crystal	space group	theory	result
NiCuBi	P4/nmm	r²SCAN	distance between the nearest nickel and copper atoms 2.50 Å; distance between the nearest nickel and bismuth atoms 2.71 Å
SrRh₂Sn₄	Pnma, no. 62	r²SCAN	distance between the nearest rhodium and tin atoms 2.71 Å; distance between the nearest strontium and tin atoms 3.20 Å
TlSrFe2Br8	P1	r2SCAN+U+rVV10	distance between the nearest iron and bromine atoms 2.32 Å; distance between the nearest strontium and bromine atoms 2.98 Å; distance between the nearest thallium and bromine atoms 3.32 Å
YScCF₂	P3m1, no. 156	r²SCAN	distance between the nearest scandium and fluorine atoms 2.26 Å; distance between the nearest yttrium and fluorine atoms 2.33 Å; distance between the nearest scandium and carbon atoms 2.38 Å
CrIrTe	Cmcm	r2SCAN+rVV10	distance between nearest chromium atoms 2.53 Å; distance between the nearest chromium and iridium atoms 2.57 Å; distance between the nearest iridium and tellurium atoms 2.66 Å
BaYAgTe₂S	Cmcm, no. 63	r2SCAN+rVV10	distance between the nearest silver and sulfur atoms 2.57 Å; distance between the nearest silver and tellurium atoms 2.77 Å; distance between the nearest yttrium and sulfur atoms 2.87 Å; distance between the nearest barium and sulfur atoms 3.23 Å
Na3InV2O8	C2/m	r²SCAN	distance between the nearest vanadium and oxygen atoms 1.65 Å; distance between the nearest indium and oxygen atoms 2.15 Å; distance between the nearest sodium and oxygen atoms 2.25 Å
LaBi₂	Cmmm, no. 65	r2SCAN+rVV10	distance between nearest bismuth atoms 3.29 Å; distance between the nearest lanthanum and bismuth atoms 3.40 Å
Sn4SeS3	Pmn21	r2SCAN+rVV10	distance between the nearest tin and sulfur atoms 2.57 Å; distance between the nearest tin and selenium atoms 2.69 Å
Sc₃GaAl₃	Imm2, no. 44	r²SCAN	distance between the nearest gallium and aluminum atoms 2.51 Å; distance between nearest aluminum atoms 2.59 Å; distance between the nearest scandium and aluminum atoms 2.92 Å; distance between the nearest scandium and gallium atoms 2.93 Å
La5Ga5Al2	C2/m	r²SCAN	distance between the nearest gallium and aluminum atoms 2.53 Å; distance between nearest gallium atoms 2.58 Å; distance between the nearest lanthanum and gallium atoms 3.16 Å; distance between nearest lanthanum atoms 3.19 Å; distance between the nearest lanthanum and aluminum atoms 3.24 Å
K₂S₂O₅	P2₁/m, no. 11	r²SCAN	distance between the nearest sulfur and oxygen atoms 1.47 Å; distance between the nearest potassium and oxygen atoms 2.69 Å